[r2SCAN] LiMnIrSb (F-43m), elements: metals: formation energy E_f of the most favorable swap defect between two different elements = 0.82 eV
[r2SCAN+rVV10] LiBiS2 (R-3m): formation energy E_f of the most favorable swap defect between two different elements = 0.52 eV
[r2SCAN] Fe6Ga2Al (P-3m1), elements: metals: formation energy E_f of the most favorable swap defect between two different elements = -0.01 eV
[r2SCAN] Y4N2Po3 (C2/m), elements: metals: formation energy E_f of the most favorable swap defect between two different elements = 4.89 eV
[r2SCAN] V2NiPt5 (P4/mmm), elements: metals: formation energy E_f of the most favorable swap defect between two different elements = 0.27 eV
[r2SCAN] Mn2FeB2 (P4/mbm): formation energy E_f of the most favorable swap defect between two different elements = 0.43 eV
[r2SCAN] Y4Mg3Rh2 (P2/m): formation energy E_f of the most favorable swap defect between two different elements = 0.79 eV